Calculated properties

Nb4Ti2N3Cl6 in C2/m, no. 12, scheme: MBD-FI, parts: layers / HSE06+MBD-FI (on r2SCAN+D4's structures) / exfoliation energy at the HSE06+MBD-FI level 15.2 meV/Å^2